Computed values

Hf4FeCuP2 (space group Pm)
functional: PBEsol+DMFT
electronic heat capacity coefficient γ: 13.856 mJ/(mol K²)

Rh4RuFeSc2B2 (space group P4/mbm, tetragonal)
functional: r2SCAN
energy above hull: 0.0 meV/atom
cohesive energy: 6.10 eV/atom
states at Fermi level: 0.23 per eV per atom
unenhanced Sommerfeld coefficient: 5.4 mJ/(mol K²)
density: 8.66 g/cm³

ScB2C2 (space group Pbam, orthorhombic)
functional: r2SCAN
bulk modulus at 300 K: 168 GPa
heat capacity at constant pressure at 300 K: 67.5 J/(mol K)
specific heat at 300 K: 0.744 J/(g K)
electrons part of heat capacity: 0.5 J/(mol K)

Ti4Hf2Ge3N3 (space group C2/c, monoclinic)
functional: r2SCAN
energy above hull: 75 meV/atom
cohesive energy: 6.05 eV/atom
states at Fermi level: 0.48 per eV per atom
unenhanced Sommerfeld coefficient: 13.6 mJ/(mol K²)
density: 8.27 g/cm³
formation energy with spin-orbit coupling: -1.259 eV/atom